1. wurtzite-stannite Ag2ZnSiS4: PET-OMat-S (machine-learned potential) cell volume V 340.8 Å³, number of formula units Z 2
2. K2Cu9S6 [Amm2]: r²SCAN cell volume V (34 atoms) 594.0 Å³, volume per atom 17.47 Å³